Simulation summary

Within r²SCAN, AgAsO2 (space group Pbca) is found to have a total spin moment of 0.00 μB per formula unit.
Within r²SCAN, Ti6Nb2Mo (space group P-3m1) is found to have a net magnetic moment per formula unit of 4.85 μB.
Within r2SCAN+rVV10, SnCdNa<sub>2</sub>Se<sub>4</sub> (space group I-4) is found to have a total magnetic moment of 0.00 μB per formula unit.
Within PBE0, Zr<sub>2</sub>Ca<sub>3</sub>O<sub>7</sub> (space group Cmcm) is found to have a net magnetic moment of 0.00 μB/formula unit.
RbCoNiF6 (space group Imma) was studied in r²SCAN, where its total spin moment equals 1.96 μB/formula unit.
Within r2SCAN+rVV10, ZrPdS<sub>2</sub> (space group P3m1) is found to have a net moment of 0.00 μB per formula unit.
SiO2 (space group Pmc21) was studied in r²SCAN, where its total magnetic moment equals 0.00 μB/formula unit.
TlHf<sub>2</sub>H (space group P4/nmm) was studied in r²SCAN, where its total spin moment per formula unit equals 0.00 μB.